{"formula": "Ta2TiY2PbO12", "sg": "P2_1, monoclinic", "xc": "r2SCAN", "shear modulus G [GPa]": 72, "Young's modulus of elasticity [GPa]": 187}